Calculated properties

Formula; Symmetry; Theory; Cell volume V (40 atoms) [Å³]; Volume per atom [Å³]
monoclinic RbC8Te; C2/m, #12; r2SCAN+rVV10; 677.6; 16.94